At the DFT (r2SCAN) level, TaV$_{4}$Mo$_{5}$ (space group P4/mmm) shows a Ta-site V$_{zz}$ of 2.53 ×10²¹ V/m², a quadrupole asymmetry parameter for tantalum of 0.00, a Ta NQCC (absolute value) of 194 MHz and a frequency of the uppermost Ta NQR line of 41.6 MHz.

According to DFT (r2SCAN), Co$_{2}$AuSn$_{4}$ (space group R$\bar{3}$m) has a Co-site V$_{zz}$ of -1.18 ×10²¹ V/m², a quadrupole asymmetry parameter for cobalt of 0.00, a Co NQCC (absolute value) of 12.0 MHz and a frequency of the uppermost Co NQR line of 2.56 MHz.

According to DFT (r2SCAN), Sc$_{2}$Cu$_{3}$Ga$_{4}$ (space group Cmce) has a Sc-site V$_{zz}$ of 2.63 ×10²¹ V/m², a quadrupole asymmetry parameter for scandium of 0.53, a Sc NQCC (absolute value) of 14.0 MHz and a frequency of the uppermost Sc NQR line of 2.91 MHz.

At the DFT (r2SCAN) level, Ca$_{3}$MgIr$_{3}$ (space group Cmcm) shows a Mg-site V$_{zz}$ of -4.20 ×10²¹ V/m², a quadrupole asymmetry parameter for magnesium of 0.48, a Mg NQCC (absolute value) of 20.2 MHz and a frequency of the uppermost Mg NQR line of 5.83 MHz.

At the DFT (r2SCAN) level, Ca$_{5}$Sn$_{3}$O (space group I4/mcm) shows an O-site V$_{zz}$ of -0.15 ×10²¹ V/m², a quadrupole asymmetry parameter for oxygen of 0.00, an O NQCC (absolute value) of 0.093 MHz and a frequency of the uppermost O NQR line of 0.028 MHz.

According to DFT (r2SCAN), NiPtGe$_{2}$ (space group P2$_{1}$/m) has a Ni-site V$_{zz}$ of -2.41 ×10²¹ V/m², a quadrupole asymmetry parameter for nickel of 0.12, a Ni NQCC (absolute value) of 9.42 MHz and a frequency of the uppermost Ni NQR line of 4.72 MHz.

At the r2SCAN+U level, Li2CuCdF6 (space group C2/c) shows a Li-site V$_{zz}$ of -0.101 ×10²¹ V/m², a quadrupole asymmetry parameter for lithium of 0.09, a Li NQCC (absolute value) of 0.097 MHz, a frequency of the uppermost Li NQR line of 0.049 MHz, a Cu-site V$_{zz}$ of 26.4 ×10²¹ V/m² and a quadrupole asymmetry parameter for copper of 0.34.

At the r2SCAN+U level, tavorite-type LiCr(PO$_{4}$)F shows a F-site V$_{zz}$ of 9.88 ×10²¹ V/m² and a quadrupole asymmetry parameter for fluorine of 0.75.

According to DFT (r2SCAN), MgZnS2 (space group Pna21) has a Mg-site V$_{zz}$ of 0.15 ×10²¹ V/m², a quadrupole asymmetry parameter for magnesium of 0.60, a Mg NQCC (absolute value) of 0.722 MHz, a frequency of the uppermost Mg NQR line of 0.204 MHz, a Zn-site V$_{zz}$ of 0.15 ×10²¹ V/m² and a quadrupole asymmetry parameter for zinc of 0.29.

At the r2SCAN+rVV10 level, Ba$_{2}$IrAl (space group R3m) shows an Al-site V$_{zz}$ of 3.39 ×10²¹ V/m², a quadrupole asymmetry parameter for aluminum of 0.00, an Al NQCC (absolute value) of 12.0 MHz and a frequency of the uppermost Al NQR line of 3.60 MHz.

According to r2SCAN+U+rVV10, Tl$_{2}$BaMnCl$_{6}$ (space group P2$_{1}$/c) has a Tl-site V$_{zz}$ of -3.90 ×10²¹ V/m², a quadrupole asymmetry parameter for thallium of 0.81, a Ba-site V$_{zz}$ of 4.31 ×10²¹ V/m², a quadrupole asymmetry parameter for barium of 0.80, a Ba NQCC (absolute value) of 24.6 MHz and a frequency of the uppermost Ba NQR line of 13.5 MHz.

According to r2SCAN+rVV10, Ca$_{3}$Pd$_{2}$Sb$_{4}$ (space group C2/m) has a Pd-site V$_{zz}$ of 3.50 ×10²¹ V/m², a quadrupole asymmetry parameter for palladium of 0.05, a Pd NQCC (absolute value) of 55.8 MHz and a frequency of the uppermost Pd NQR line of 16.7 MHz.

According to r2SCAN+rVV10, NaTlSrI$_{4}$ (space group Imma) has a Na-site V$_{zz}$ of 0.52 ×10²¹ V/m², a quadrupole asymmetry parameter for sodium of 0.89, a Na NQCC (absolute value) of 1.31 MHz, a frequency of the uppermost Na NQR line of 0.734 MHz, a Tl-site V$_{zz}$ of 11.4 ×10²¹ V/m² and a quadrupole asymmetry parameter for thallium of 0.40.

According to DFT (r2SCAN), SrCu$_{2}$Zn$_{9}$ (space group I4$_{1}$/amd) has a Sr-site V$_{zz}$ of -0.26 ×10²¹ V/m², a quadrupole asymmetry parameter for strontium of 0.00, a Sr NQCC (absolute value) of 1.92 MHz, a frequency of the uppermost Sr NQR line of 0.320 MHz, a Cu-site V$_{zz}$ of 2.33 ×10²¹ V/m² and a quadrupole asymmetry parameter for copper of 0.44.

According to r2SCAN+rVV10, C$_{13}$H$_{11}$ClF$_{2}$N$_{2}$O$_{3}$ (space group P$\bar{1}$) has a Cl-site V$_{zz}$ of 34.4 ×10²¹ V/m², a quadrupole asymmetry parameter for chlorine of 0.18, a Cl NQCC (absolute value) of 68.0 MHz and a frequency of the uppermost Cl NQR line of 34.2 MHz.

According to DFT (r2SCAN), Ni$_{9}$Ge$_{2}$As (space group P4/mmm) has a Ge-site V$_{zz}$ of -0.21 ×10²¹ V/m², a quadrupole asymmetry parameter for germanium of 0.00, a Ge NQCC (absolute value) of 0.973 MHz, a frequency of the uppermost Ge NQR line of 0.162 MHz, an As-site V$_{zz}$ of 0.86 ×10²¹ V/m² and a quadrupole asymmetry parameter for arsenic of 0.00.

At the DFT (r2SCAN) level, RbLi2(IO3)3 (space group P21/c) shows a Rb-site V$_{zz}$ of 1.67 ×10²¹ V/m², a quadrupole asymmetry parameter for rubidium of 0.60, a Rb NQCC (absolute value) of 5.39 MHz and a frequency of the uppermost Rb NQR line of 2.85 MHz.

At the DFT (r2SCAN) level, Y$_{3}$SnCN (space group P$\bar{3}$m1) shows a Sn-site V$_{zz}$ of -40.4 ×10²¹ V/m², a quadrupole asymmetry parameter for tin of 0.00, a C-site V$_{zz}$ of -0.08 ×10²¹ V/m², a quadrupole asymmetry parameter for carbon of 0.00, a N-site V$_{zz}$ of 0.15 ×10²¹ V/m² and a quadrupole asymmetry parameter for nitrogen of 0.00.

According to DFT (r2SCAN), Rh$_{5}$Pt$_{4}$Zn (space group Pmmm) has a Zn-site V$_{zz}$ of 3.40 ×10²¹ V/m², a quadrupole asymmetry parameter for zinc of 0.22, a Zn NQCC (absolute value) of 10.0 MHz and a frequency of the uppermost Zn NQR line of 2.98 MHz.

According to DFT (r2SCAN), Sc$_{3}$Pd$_{4}$Cd (space group R$\bar{3}$m) has a Cd-site V$_{zz}$ of -0.41 ×10²¹ V/m² and a quadrupole asymmetry parameter for cadmium of 0.00.

According to DFT (r2SCAN), Hf$_{3}$Ru$_{4}$P$_{4}$ (space group Immm) has a Ru-site V$_{zz}$ of 0.87 ×10²¹ V/m², a quadrupole asymmetry parameter for ruthenium of 0.66, a Ru NQCC (absolute value) of 9.64 MHz and a frequency of the uppermost Ru NQR line of 2.70 MHz.

At the r2SCAN+rVV10 level, AgInHfTe$_{3}$ (space group P2$_{1}$/m) shows an Ag-site V$_{zz}$ of -0.87 ×10²¹ V/m², a quadrupole asymmetry parameter for silver of 0.35, an In-site V$_{zz}$ of 3.24 ×10²¹ V/m², a quadrupole asymmetry parameter for indium of 0.32, an In NQCC (absolute value) of 60.5 MHz and a frequency of the uppermost In NQR line of 10.0 MHz.

According to r2SCAN+rVV10, CsGaCl$_{3}$ (space group P$\bar{1}$) has a Cs-site V$_{zz}$ of 2.41 ×10²¹ V/m², a quadrupole asymmetry parameter for cesium of 0.85, a Cs NQCC (absolute value) of 0.200 MHz, a frequency of the uppermost Cs NQR line of 0.040 MHz, a Ga-site V$_{zz}$ of -9.83 ×10²¹ V/m² and a quadrupole asymmetry parameter for gallium of 0.31.

At the r2SCAN+U level, Sr$_{2}$CoRuO$_{6}$ (space group C2/m) shows a Sr-site V$_{zz}$ of -1.97 ×10²¹ V/m², a quadrupole asymmetry parameter for strontium of 0.71, a Sr NQCC (absolute value) of 14.6 MHz, a frequency of the uppermost Sr NQR line of 2.32 MHz, a Co-site V$_{zz}$ of 11.9 ×10²¹ V/m² and a quadrupole asymmetry parameter for cobalt of 0.08.